Computed values

At the PBE level, In in I4/mmm shows a cell volume of 54.91 Å³ and a number of atoms in the cell of 2.